Computed values

Q: What does DFT-PBEsol give for GaCuO2 (#12) (remark: doubtful: it relaxed to a cell whose proportions differ from the given one's by over 8%)?
A: The volume of the conventional unit cell is 87.53 Å³, the number of atoms in the cell is 8 and the volume per atom is 10.94 Å³.